- CuAl2-type FeGe2, (101)-oriented surface: DFT (r2SCAN) electron work function 4.5 eV